Ag2PdCl6 (#148) | DFT-r2SCAN | valence-band DOS effective mass 12.248 mₑ | vertical energy spacing from the valence band edge to the next band below 0.00 eV
Os2HfSn (#225) | DFT-PBE | valence-band DOS effective mass 0.355 mₑ | vertical energy spacing from the valence band edge to the next band below 0.00 eV